{"compound": "H1 Na1 O5 Zr2", "space_group": "Cm, #8", "method": "SevenNet-0 (machine-learned potential)", "unit cell volume (18 atoms) [Å³]": 239.6}
{"compound": "TaZn", "space_group": "R-3m", "method": "r2SCAN", "unit cell volume (hexagonal axes, 60 atoms) [Å³]": 928.8}
{"compound": "Ag1 Cu4 Ir3", "space_group": "Pmm2, #25", "method": "PBEsol", "unit cell volume [Å³]": 105.8, "number of atoms in the cell": 8}
{"compound": "Cd8Te3SSe4", "space_group": "R3m", "method": "PET-OMat-S (machine-learned potential)", "unit cell volume (hexagonal axes) [Å³]": 1524, "number of formula units Z": 3, "volume per atom [Å³]": 31.75}
{"compound": "S1 Te1 Zn2", "space_group": "Cm, #8", "method": "r2SCAN", "unit cell volume [Å³]": 380.0, "number of formula units Z": 4, "volume per atom [Å³]": 23.75}
{"compound": "Ag1 Ba1 Sn6", "space_group": "P4/mmm, #123", "method": "PET-OMAD-S (machine-learned potential)", "unit cell volume (Z = 1) [Å³]": 234.0}
{"compound": "Cu4Cd2SnSiS2Se6", "space_group": "Cm", "method": "HSE06", "unit cell volume [Å³]": 733.2, "number of formula units Z": 2}
{"compound": "Cl6 Ti1 Zr1", "space_group": "C2, #5", "method": "r2SCAN+rVV10", "unit cell volume (16 atoms) [Å³]": 390.4, "volume per atom [Å³]": 24.40}
{"compound": "Ba2 Br1 In1 O3", "space_group": "P4/nmm, #129", "method": "PBEsol", "unit cell volume [Å³]": 275.1, "number of formula units Z": 2}
{"compound": "Hf1 Ru1 Sc4", "space_group": "P4/mmm, #123", "method": "PET-OMAD-S (machine-learned potential)", "unit cell volume (Z = 1) [Å³]": 126.4}
{"compound": "antiperovskite Y3TlC", "method": "PBEsol", "unit cell volume [Å³]": 114.4, "number of atoms in the cell": 5, "volume per atom [Å³]": 22.88}
{"compound": "Ag1 Ba1", "space_group": "Pm-3m, #221", "method": "r2SCAN", "unit cell volume [Å³]": 67.90, "number of atoms in the cell": 2}
{"compound": "Al4 As4 Ga1 P1", "space_group": "Cm, #8", "method": "PET-OMAD-S (machine-learned potential)", "unit cell volume [Å³]": 446.7, "number of formula units Z": 2}
{"compound": "In1 O4 V1", "space_group": "Cmcm, #63", "method": "PET-MAD-S 1.6 (machine-learned potential)", "unit cell volume [Å³]": 326.2, "number of atoms in the cell": 24}
{"compound": "N12 P6 S1 Zn4", "space_group": "I-43m, #217", "method": "r2SCAN", "unit cell volume (Z = 2) [Å³]": 544.9, "volume per atom [Å³]": 11.85}
{"compound": "Ca1 Te2", "space_group": "Pa-3, #205", "method": "PBE", "unit cell volume (Z = 4) [Å³]": 439.6}